DFT results

[AM05] TiZrMg2O6 (space group R3): cell volume (hexagonal axes) = 326.5 Å³, number of formula units Z = 3
[MACE-MPA-0 (machine-learned potential)] ScInO (space group R-3m): conventional cell volume (hexagonal axes) = 334.1 Å³, number of atoms in the cell = 18